{"formula": "trigonal Mn2Zn2Nb2O9", "sg": "P-3c1, No. 165", "xc": "PBE+U", "volume of the conventional unit cell [Å³]": 358.5, "number of formula units Z": 2, "volume per atom [Å³]": 11.95}
{"formula": "hexagonal BaHg2Ga3", "sg": "P6/mmm, No. 191", "xc": "PET-MAD-S 1.6 (machine-learned potential)", "volume of the conventional unit cell (6 atoms) [Å³]": 147.7}
{"formula": "orthorhombic Cd4P2I3", "sg": "Pbca, No. 61", "xc": "r2SCAN0", "volume of the conventional unit cell (Z = 8) [Å³]": 2102}
{"formula": "monoclinic InGaPSb", "sg": "Cm, No. 8", "xc": "PET-OMAD-S (machine-learned potential)", "volume of the conventional unit cell [Å³]": 427.6, "number of atoms in the cell": 16}
{"formula": "hexagonal WNi2P3", "sg": "P-6m2, No. 187", "xc": "r²SCAN", "volume of the conventional unit cell (Z = 1) [Å³]": 78.36}
{"formula": "orthorhombic Au2SnSSe2", "sg": "Cmc21, No. 36", "xc": "r²SCAN", "volume of the conventional unit cell [Å³]": 718.7, "number of formula units Z": 4}
{"formula": "YHfTaB6", "sg": "P-6m2", "xc": "r²SCAN", "volume of the conventional unit cell [Å³]": 91.62, "number of formula units Z": 1}
{"formula": "tetragonal LuIn2Al", "sg": "P4/mmm, No. 123", "xc": "HSE12s", "volume of the conventional unit cell (4 atoms) [Å³]": 89.15, "volume per atom [Å³]": 22.29}